When MgCd3Te4 [Amm2] is calculated with r2SCAN+rVV10, the volume of the unit cell (16 atoms) is 548.5 Å³.